## AlSb(001)/La interface
r²SCAN results
specific interfacial energy: -2.53 J m-2